Crystal & Symmetry & Method & Calculated band gap [eV] \\
\hline
Ba4RhSn & C2/c & r2SCAN & 0.00 \\